{"compound": "monoclinic Tl2SnF4", "space_group": "P2_1/m", "system": "Sn-119 Mossbauer data", "method": "r²SCAN", "Sn Mössbauer shift δ (w.r.t. CaSnO3 or SnO2) [mm/s]": 3.06, "Mössbauer quadrupole splitting of tin [mm/s]": 2.04, "electric field gradient V_zz at Sn [×10²¹ V/m²]": -24.1, "electric field gradient asymmetry η at the tin nucleus": 0.37}
{"compound": "monoclinic Y6SnGe2Te3", "space_group": "C2/m", "system": "Sn-119 Mossbauer data", "method": "r2SCAN+rVV10", "Sn Mössbauer shift δ (w.r.t. CaSnO3 or SnO2) [mm/s]": 1.91, "Mössbauer quadrupole splitting of tin [mm/s]": -0.27, "electric field gradient V_zz at Sn [×10²¹ V/m²]": 3.13, "electric field gradient asymmetry η at the tin nucleus": 0.53}
{"compound": "hexagonal Sc3Ni2PdSn3", "space_group": "P-62m", "system": "Sn-119 Mossbauer data", "method": "r²SCAN", "Sn Mössbauer shift δ (w.r.t. CaSnO3 or SnO2) [mm/s]": 1.66, "Mössbauer quadrupole splitting of tin [mm/s]": 1.02, "electric field gradient V_zz at Sn [×10²¹ V/m²]": -11.1, "electric field gradient asymmetry η at the tin nucleus": 0.83}
{"compound": "monoclinic Ag3Sc2SnSe6", "space_group": "C2/m", "system": "Sn-119 Mossbauer data", "method": "r²SCAN", "Sn Mössbauer shift δ (w.r.t. CaSnO3 or SnO2) [mm/s]": 2.86, "Mössbauer quadrupole splitting of tin [mm/s]": 0.03, "electric field gradient V_zz at Sn [×10²¹ V/m²]": -0.35, "electric field gradient asymmetry η at the tin nucleus": 0.82}
{"compound": "Ag2SnSe2", "space_group": "C2/c", "system": "119Sn Mössbauer spectrum", "method": "r2SCAN+rVV10", "Sn Mössbauer shift δ (w.r.t. CaSnO3 or SnO2) [mm/s]": 3.64, "Mössbauer quadrupole splitting of tin [mm/s]": 0.85, "electric field gradient V_zz at Sn [×10²¹ V/m²]": -9.74, "electric field gradient asymmetry η at the tin nucleus": 0.59}
{"compound": "BaAu5Sn2", "space_group": "Immm", "system": "119Sn Mössbauer spectrum", "method": "r²SCAN", "Sn Mössbauer shift δ (w.r.t. CaSnO3 or SnO2) [mm/s]": 1.95, "Mössbauer quadrupole splitting of tin [mm/s]": -0.95, "electric field gradient V_zz at Sn [×10²¹ V/m²]": 10.5, "electric field gradient asymmetry η at the tin nucleus": 0.79}
{"compound": "CaMgPtSn", "space_group": "Cmc21", "system": "119Sn Mössbauer spectrum", "method": "r²SCAN", "Sn Mössbauer shift δ (w.r.t. CaSnO3 or SnO2) [mm/s]": 1.69, "Mössbauer quadrupole splitting of tin [mm/s]": 0.42, "electric field gradient V_zz at Sn [×10²¹ V/m²]": -4.62, "electric field gradient asymmetry η at the tin nucleus": 0.83}
{"compound": "monoclinic Bi2SnF8", "space_group": "C2/m", "system": "Sn-119 Mossbauer data", "method": "r²SCAN", "Sn Mössbauer shift δ (w.r.t. CaSnO3 or SnO2) [mm/s]": 4.70, "Mössbauer quadrupole splitting of tin [mm/s]": -0.63, "electric field gradient V_zz at Sn [×10²¹ V/m²]": 7.45, "electric field gradient asymmetry η at the tin nucleus": 0.35}